DFT results

formula & space group & functional & bulk modulus (Reuss bound) at room temperature calculated with r²SCAN [GPa] \\
\hline
Co4Nb9Ge & I4/mcm, No. 140 & r2SCAN, Reuss's bound at 300 K & 176.3 \\